Within r2SCAN meta-GGA, NTiW (P3m1, #156) is found to have a DOS within ~0.2 eV of E_F of 0.416 states/eV per atom and a ⟨v_F⟩ of 5.468 10⁵ m/s.